Calculated properties

Task: estimate the vdW-DF2 result for Rb2LiIrI2Br4 (C2/m).
Answer: excess enthalpy over a mechanical mixture of P-3m1 Rb2LiIrBr6 and P-3m1 Rb2LiIrI6 -4.257 meV atom⁻¹